Calculated properties

crystal & symmetry & system & functional & remark & result \\
\hline
Sc$_{4}$IrCoNi$_{2}$ & R$\bar{3}$m & hafnium at the scandium position (8-fold site), 1 in 16 & r2SCAN+SOC & - & density of states within about 0.4 eV of the Fermi level 0.620 states/eV per atom \\
Pd$_{4}$CuZn$_{3}$ & I4/mmm & - & r²SCAN & - & states at the Fermi level per eV per atom of its element (Pd 4d) 0.20; states at the Fermi level per eV per atom of its element (Cu 3d) 0.10; states at the Fermi level per eV per atom of its element (Zn 3d) 0.006 \\
Sn$_{3}$Te & P4/mmm & - & rMS-RPBEl & - & calculated band gap 0.00 eV \\
Na$_{2}$BaMg(PO$_{4}$)$_{2}$ & P$\bar{3}$ & at 300 K & r²SCAN & - & frequency below which heat is carried in 100 nm grains (50%) 96 cm-1; frequency below which heat is carried in 100 nm grains (90%) 253 cm-1 \\
TiTaPd$_{6}$ & P6$_{3}$/mmc & - & r²SCAN & - & volume 15.0 Å³ per atom \\
YMgCrS4 & Imma & at 300 K & r²SCAN & - & lattice thermal conductivity (a) 9.0 W/(m K); lattice thermal conductivity (b) 9.2 W/(m K); lattice thermal conductivity (c) 8.1 W/(m K) \\
Ag$_{2}$Al$_{2}$TeSe$_{3}$(20$\bar{1}$) surface & C2 & outermost layer Ag, subsurface Se, from the bulk band edges & r2SCAN+rVV10 & - & surface ionization energy 5.66 eV \\
Ba$_{2}$Pd$_{2}$Sn & Fdd2 & - & r²SCAN & - & resistivity times mean free path along worst axis 474 ×10⁻¹⁶ Ω m² \\
TiMn$_{2}$B$_{2}$ & I4/mmm & - & r²SCAN & - & reflectance (450 nm) 56 %; reflectance (550 nm) 58 %; reflectance (633 nm) 54 %; reflectance (650 nm) 54 % \\
NaTlPuBr$_{6}$ & P$\bar{3}$1c & - & r2SCAN+rVV10 & - & hole mass (in the ab plane) 1.1 m_e; hole mass (along c) 1.0 m_e \\
RhCu$_{2}$Zn$_{6}$ & C2/m & - & r²SCAN & - & bulk modulus 129 GPa \\
In2Al & C2/c & - & r²SCAN & - & permittivity at 633 nm (ε1) -44; permittivity at 633 nm (ε2) 20 \\
EuVO4 & I41/amd & - & revPBE & - & formation energy -2.60 eV per atom \\
La$_{2}$SiTe & P6$_{3}$/mmc & - & r2SCAN+rVV10 & - & band centre from the Fermi level (filled shells, Te 5s) -11.00 eV; electrons per atom (filled shells, Te 5p) 4.6; band centre from the Fermi level (filled shells, Te 5p) -2.72 eV \\
Y$_{5}$Ag$_{2}$In$_{4}$ & Pbam & - & r²SCAN & - & electrons per atom (filled shells, Y 4d) 2.1; band centre from the Fermi level (filled shells, Y 4d) -1.98 eV; electrons per atom (filled shells, Ag 4d) 9.7; band centre from the Fermi level (filled shells, Ag 4d) -5.59 eV; electrons per atom (filled shells, In 5s) 1.2; band centre from the Fermi level (filled shells, In 5s) -5.78 eV \\
SnPbSSe & Cm & - & MACE-MPA-0 (machine-learned potential) & - & volume 27.9 Å³ per atom \\
Ir$_{2}$Pt & - & (010)-oriented slab, about 12 Å thick, with Co for the outermost Ir & HSE & - & calculated band gap 0.00 eV \\
bridgmanite (MgSiO$_{3}$) & Pnma & magnesium self-interstitial & r2SCAN with HSE06 band edges & further charges may be stable & emission width at 300 K (hole capture at charge +1) 1.02 eV \\
laurionite-type Pb(OH)I & - & iodine monovacancy & r2SCAN with HSE06 band edges & - & zero phonon line (hole capture at charge 0) 2.87 eV; relaxation energy (hole capture at charge 0) 1.01 eV; mean phonon energy (hole capture at charge 0) 32 meV; classical barrier to nonradiative capture (hole capture at charge 0) 0.86 eV; emission peak if radiative (hole capture at charge 0) 1.86 eV; emission width at 300 K (hole capture at charge 0) 0.57 eV \\
ScAgHfS$_{4}$ & Imma & - & HSE & - & calculated band gap 1.55 eV \\
Cs$_{2}$KCoF$_{6}$ & Fm$\bar{3}$m & - & r²SCAN & - & density of states within about 0.2 eV of the Fermi level 0.832 states/eV per atom; spin polarisation near the Fermi level -100 %; largest spin moment on one atom 3.216 μB \\
Ba2BiMnO6 & Fm-3m & - & r2SCAN+U & - & field gradient's asymmetry (O) 0.00; quadrupole coupling size (O) 8.21 MHz; highest NQR line (O) 2.46 MHz \\
RuRh5 & Cmmm & - & r²SCAN & - & wavelength (dip in reflectance) 400 nm; reflectance (dip in reflectance) 75 % \\
C$_{16}$H$_{11}$Cl$_{3}$O$_{5}$ & P$\bar{1}$ & - & r2SCAN+rVV10 & - & formation energy -0.34 eV per atom \\
TiIrAl2 & I-4m2 & - & HSE & - & density of states within about 0.2 eV of the Fermi level 0.349 states/eV per atom; mean Fermi velocity 5.670 10⁵ m/s \\
Sc$_{8}$C$_{3}$OSe$_{4}$ & R$\bar{3}$m & - & r²SCAN & - & electrons per atom (filled shells, Sc 3d) 1.7; band centre from the Fermi level (filled shells, Sc 3d) -3.21 eV; electrons per atom (filled shells, C 2p) 3.5; band centre from the Fermi level (filled shells, C 2p) -2.56 eV; electrons per atom (filled shells, O 2p) 5.0; band centre from the Fermi level (filled shells, O 2p) -5.92 eV \\
BaZnBi$_{2}$ & I4/mmm & - & r2SCAN + SOC & The undoped crystal's own electrons and holes change the coefficient by 10 μV/K or more up to 10²⁰ per cm³ at 300 K, up to 10²¹ at 600 K and up to 10²¹ at 900 K, and the second set's often at heavier doping and lower temperature too. Those values, of which some even have their sign reversed, hang on the overlap, and on giving electrons and holes the same relaxation time. r2SCAN can close a real gap. HSE06 gives these bands no gap & undoped Seebeck coefficient with scattering by density of states (300 K) 56 μV/K; undoped Seebeck coefficient with scattering by density of states (600 K) 5 μV/K; undoped Seebeck coefficient with scattering by density of states (900 K) -30 μV/K \\
Zr2PdP3 & P-4m2 & - & r²SCAN & - & lowest optical phonon at the zone centre (negative if imaginary) 67.18 cm⁻¹ \\
ZnTa$_{2}$O$_{6}$ & P4$_{2}$/mnm & aluminum at the zinc position & r2SCAN with HSE06 band edges & - & zero phonon line (hole capture at charge 0) 3.84 eV; relaxation energy (hole capture at charge 0) 0.99 eV; mean phonon energy (hole capture at charge 0) 67 meV; lower bound on the Huang Rhys factor (hole capture at charge 0) 14.7; classical barrier to nonradiative capture (hole capture at charge 0) 2.07 eV; emission peak if radiative (hole capture at charge 0) 2.85 eV \\
rhombohedral perovskite PrAlO$_{3}$ & - & - & GGA-PBEsol & - & formation energy -3.33 eV per atom \\
TiMoSe$_{4}$ & P$\bar{6}$m2 & - & BEEF-vdW & - & density of states within about 0.2 eV of the Fermi level 0.243 states/eV per atom \\
Ti$_{2}$Rh$_{2}$Au & P4/mbm & - & r²SCAN & - & wavelength (dip in reflectance) 700 nm; reflectance (dip in reflectance) 50 % \\